Calculations on zinc tin phosphide (P-4m2) with DFT (r2SCAN) yield a ΔHf of -0.27 eV atom⁻¹. Measurements on ZnSnP2 (I-42d) find a formation enthalpy of -86.6 kJ/mol.

With r2SCAN+U, we obtain for NiRhF6 (P312) a ΔHf of -1.94 eV atom⁻¹.

Calculations on Zn4Ga2N (I4_1/amd) with DFT (r2SCAN) yield a ΔHf of 0.20 eV atom⁻¹.

Calculations on RbLiPtBr6 (P312) with r2SCAN+rVV10 yield a ΔHf of -1.00 eV atom⁻¹.

Calculations on ZrSn3S4Se4 (P3m1) with DFT-LDA (remark: doubtful: it includes the strain energy of another functional's geometry) yield a ΔHf of -0.69 eV atom⁻¹.

Calculations on CaAgZnSi2 (I-4m2) with RPA@r2SCAN yield a ΔHf of -0.25 eV atom⁻¹.

With optB88-vdW, we obtain for Cu2TeI6 (R-3) a ΔHf of -0.47 eV atom⁻¹.

Calculations on BiInSbO6 (P4_2nm) with DFT (r2SCAN) yield a ΔHf of -1.46 eV atom⁻¹.